tetragonal CdI6In4 (space group P4/mnc, #128)
functional: r2SCAN meta-GGA
unit cell volume (Z = 2): 824.1 Å³
volume per atom: 37.46 Å³

hexagonal Al6MnSi2 (space group P-62m, #189)
functional: HISS
unit cell volume (9 atoms): 134.6 Å³

monoclinic Cu2FNbO4 (space group C2, #5)
functional: r2SCAN meta-GGA
unit cell volume (32 atoms): 365.1 Å³
volume per atom: 11.41 Å³

anti-Ruddlesden-Popper Ca4OP2
functional: r2SCAN meta-GGA
unit cell volume: 302.7 Å³
number of formula units Z: 2

Pt2CuAl (space group I4/mmm)
functional: r²SCAN+rVV10
unit cell volume: 109.0 Å³
number of formula units Z: 2

Y2Al3In3N8 (space group Cmm2)
functional: PET-OMAD-S (machine-learned potential)
unit cell volume: 444.9 Å³
number of atoms in the cell: 32

Ga4PAs2Sb (space group P-4m2)
functional: HISS
unit cell volume (8 atoms): 185.3 Å³

Rb2Co3As2O9 (space group C2)
functional: r2SCAN meta-GGA
unit cell volume (32 atoms): 460.8 Å³
volume per atom: 14.40 Å³

cubic cadmium fluoride
functional: r2SCAN meta-GGA
unit cell volume: 156.5 Å³
number of formula units Z: 4
volume per atom: 13.04 Å³

cubic Bi3CdN (space group Pm-3m, #221)
functional: r2SCAN meta-GGA
unit cell volume (5 atoms): 122.8 Å³

cubic AgBaPSr (space group F-43m, #216)
functional: DFT-LDA
unit cell volume (16 atoms): 428.4 Å³

monoclinic CdMgSeTe2Zn (space group C2, #5)
functional: PET-MAD-S 1.6 (machine-learned potential)
unit cell volume: 721.8 Å³
number of formula units Z: 4

A15 niobium-tin (space group Pm-3n, #223)
functional: PET-OMAD-S (machine-learned potential)
unit cell volume (8 atoms): 145.4 Å³

hexagonal AlC2Mo2Nb (space group P63/mmc, #194)
functional: SevenNet-0 (machine-learned potential)
unit cell volume: 152.2 Å³
number of atoms in the cell: 12

rhombohedral CdHg2O5Zn2 (space group R3m, #160)
functional: GGA-PBEsol
unit cell volume (hexagonal axes): 436.0 Å³
number of atoms in the cell: 30

Sc3AlN (space group Pm-3m)
functional: r2SCAN meta-GGA
unit cell volume (Z = 1): 85.90 Å³